DFT results

* Mn2Fe6AuN9 (space group R-3m): r2SCAN volume of the conventional unit cell (hexagonal axes) 582.7 Å³, number of atoms in the cell 54
* cubic YP (space group Fm-3m): SevenNet-0 (machine-learned potential) cell volume 183.2 Å³, number of atoms in the cell 8
* ZrNbCSn (space group P-3m1): PBEsol unit-cell volume 132.1 Å³, number of atoms in the cell 8
* hexagonal V$_2$GeC (space group P6$_3$/mmc): AM05 cell volume (8 atoms) 91.84 Å³, volume per atom 11.48 Å³
* cervantite (SbO$_2$): LAK unit cell volume (24 atoms) 323.0 Å³
* 3R-MoSe2 (space group R3m): LDA unit-cell volume (hexagonal axes) 176.9 Å³, number of formula units Z 3
* orthorhombic HfZr$_2$TiO$_8$ (space group Pmm2): PBE cell volume 134.5 Å³, number of atoms in the cell 12
* monoclinic Y$_4$NiSeS$_2$ (space group P2/m): r2SCAN conventional cell volume 177.8 Å³, number of formula units Z 1
* monoclinic TlAgFeCl$_5$ (space group C2/c): r²SCAN+U+rVV10 unit cell volume 881.9 Å³, number of formula units Z 4, volume per atom 27.56 Å³
* rhombohedral BiSbSeTe$_2$ (space group R3m): PBE+D3(BJ) volume of the conventional unit cell (hexagonal axes) 460.9 Å³, number of formula units Z 3, volume per atom 30.73 Å³
* SrSnHgO2Cl2 (space group Cm): mBEEF volume of the conventional unit cell (14 atoms) 316.4 Å³, volume per atom 22.60 Å³
* tetragonal ErCoSi (space group P4/nmm): SevenNet-0 (machine-learned potential) unit cell volume (Z = 2) 104.0 Å³
* NaAcTe2 (space group R-3m): r²SCAN+rVV10 conventional cell volume (hexagonal axes) 435.7 Å³, number of atoms in the cell 12
* YTlGeCl6 (space group P312): mBEEF volume of the conventional unit cell (9 atoms) 293.1 Å³, volume per atom 32.56 Å³
* W2MoS3Se3 (space group Cm): rVV10 volume of the unit cell 359.1 Å³, number of atoms in the cell 18, volume per atom 19.95 Å³
* fcc Ar (space group Fm-3m): r²SCAN+D3(BJ) (remark: doubtful: two programs disagree under rVV10) cell volume V 148.5 Å³, number of atoms in the cell 4
* trigonal HfWCN (space group P3m1): rSCAN conventional cell volume (Z = 1) 44.54 Å³
* tetragonal W$_2$Si$_3$ (space group I4/mmm): r2SCAN cell volume 136.7 Å³, number of atoms in the cell 10, volume per atom 13.67 Å³
* tetragonal NbNi$_5$Cu$_2$ (space group I4/mmm): r2SCAN cell volume (Z = 2) 183.4 Å³, volume per atom 11.46 Å³
* Ag3In2Ge (space group P6/mmm): HISS unit cell volume (6 atoms) 133.6 Å³
* monoclinic Mg$_6$Hf$_2$ZrIn$_3$ (space group C2/m): MACE-MPA-0 (machine-learned potential) cell volume 516.6 Å³, number of formula units Z 2
* rock-salt BaS (space group Fm-3m): PBEsol cell volume (8 atoms) 253.7 Å³
* tetragonal TiCo$_2$Al (space group P4/mmm): MACE-MPA-0 (machine-learned potential) unit-cell volume 197.7 Å³, number of atoms in the cell 16
* monoclinic Zr$_2$ON$_2$ (space group Cm): r2SCAN cell volume V (40 atoms) 484.8 Å³, volume per atom 12.12 Å³